Crystal, Method, Remark, Result
HgZnTe (Hg content 18.75%)/ZnTe (substrate: ZnTe(001)), HSE06 with spin–orbit coupling, -, ΔEc (ZnTe relative to Hg₀.₁₈₇₅Zn₀.₈₁₂₅Te) 0.404 eV; ΔEv (Hg₀.₁₈₇₅Zn₀.₈₁₂₅Te relative to ZnTe) 0.139 eV; calculated bandgap of Hg₀.₁₈₇₅Zn₀.₈₁₂₅Te 1.446 eV; calculated bandgap of ZnTe 1.989 eV
AlGaAs (Al content 12.5%)/GaAsP (P content 62.5%) (substrate: GaAs(001)), HSE06 with spin–orbit coupling, -, ΔEc (GaAs₀.₃₇₅P₀.₆₂₅ relative to Al₀.₁₂₅Ga₀.₈₇₅As) 0.150 eV; ΔEv (Al₀.₁₂₅Ga₀.₈₇₅As relative to GaAs₀.₃₇₅P₀.₆₂₅) 0.0921 eV; calculated bandgap of Al₀.₁₂₅Ga₀.₈₇₅As 1.44 eV; calculated bandgap of GaAs₀.₃₇₅P₀.₆₂₅ 1.68 eV
InAsP (P content 12.5%)/GaSb (substrate: GaSb(001)), HSE06 with spin–orbit coupling, -, ΔEc (GaSb relative to InAs₀.₈₇₅P₀.₁₂₅) 0.823 eV; ΔEv (InAs₀.₈₇₅P₀.₁₂₅ relative to GaSb) -0.578 eV; calculated bandgap of InAs₀.₈₇₅P₀.₁₂₅ 0.344 eV; calculated bandgap of GaSb 0.589 eV
Ba₀.₅Sr₀.₅TiO₃/PbHf₀.₂₅Ge₀.₇₅O₃ (substrate: KSbO₃(001)), a dielectric-dependent hybrid with spin–orbit coupling, this method failed a lab check: barrier for electrons, ΔEc (PbHf₀.₂₅Ge₀.₇₅O₃ relative to Ba₀.₅Sr₀.₅TiO₃) 0.281 eV
BaZr₀.₅Sn₀.₅O₃/BiYO₃ (substrate: BaZr₀.₇₅Hf₀.₂₅O₃(001)), a dielectric-dependent hybrid with spin–orbit coupling, this method failed a lab check: barrier for electrons, ΔEc (BiYO₃ relative to BaZr₀.₅Sn₀.₅O₃) -1.380 eV
PbZr₀.₂₅Ti₀.₇₅O₃/KNbO₃ (substrate: GdScO₃(001)), a dielectric-dependent hybrid with spin–orbit coupling, this method failed a lab check: barrier for electrons, ΔEc (KNbO₃ relative to PbZr₀.₂₅Ti₀.₇₅O₃) -0.443 eV
InAlAs (In content 68.75%)/Al₀.₃₁₂₅Ga₀.₆₈₇₅As₀.₆₈₇₅Sb₀.₃₁₂₅ (substrate: InP(001)), HSE06 with spin–orbit coupling, -, ΔEc (Al₀.₃₁₂₅Ga₀.₆₈₇₅As₀.₆₈₇₅Sb₀.₃₁₂₅ relative to In₀.₆₈₇₅Al₀.₃₁₂₅As) 0.359 eV; ΔEv (In₀.₆₈₇₅Al₀.₃₁₂₅As relative to Al₀.₃₁₂₅Ga₀.₆₈₇₅As₀.₆₈₇₅Sb₀.₃₁₂₅) -0.300 eV; calculated bandgap of In₀.₆₈₇₅Al₀.₃₁₂₅As 1.003 eV; calculated bandgap of Al₀.₃₁₂₅Ga₀.₆₈₇₅As₀.₆₈₇₅Sb₀.₃₁₂₅ 1.062 eV